DFT results

| Crystal | Symmetry | Functional | Result |
|---|---|---|---|
| monoclinic IrS4Sn | #6 | r2SCAN+rVV10 | unit cell volume 233.6 Å³; number of atoms in the cell 12 |
| CSe2 | C2/c | r2SCAN+D3(BJ) | cell volume V 354.1 Å³; number of atoms in the cell 12 |
| monoclinic HgNaTe | #12 | GGA-PBEsol | cell volume V 378.2 Å³; number of atoms in the cell 12 |
| Cd3SnTe4 | I4/mmm | GGA-PBE | cell volume V (Z = 4) 946.1 Å³ |
| tetragonal CuMgO4Zn2 | #121 | GGA-PBEsol | unit cell volume 187.3 Å³; number of formula units Z 2; volume per atom 11.71 Å³ |
| cubic La3Sn | #221 | GGA-PBEsol | volume of the conventional unit cell 121.2 Å³; number of atoms in the cell 4; volume per atom 30.29 Å³ |
| Mg2GaPN4 | Pmn21 | r²SCAN | volume of the conventional unit cell 175.7 Å³; number of atoms in the cell 16 |
| cubic LiSbTe | #216 | DFT-LDA | volume of the unit cell (12 atoms) 288.2 Å³ |